formula & symmetry & theory & result \\
\hline
Na2MgGeS4 & I-4 & r2SCAN & calculated band-gap energy 3.44 eV \\
SeF & P1 & r²SCAN+rVV10 & elastic constant C11 57.3 GPa; elastic constant C12 9.3 GPa; elastic constant C13 4.4 GPa; elastic constant C22 19.2 GPa; elastic constant C23 5.5 GPa; elastic constant C33 21.3 GPa \\